Task: estimate the r2SCAN+rVV10 with HSE06 band edges result for P63mc ZnO(10-10) on R-3c Ga2O3(10-11), fit 3.
Answer: valence offset (film less substrate) 0.674 eV and conduction offset (film less substrate) -1.44 eV

Task: estimate the r2SCAN+rVV10 with HSE06 band edges result for the rhombohedral Bi2Se3(0001)/monoclinic TaON(100) heterointerface.
Answer: valence offset (film less substrate) 1.62 eV and conduction offset (film less substrate) -1.24 eV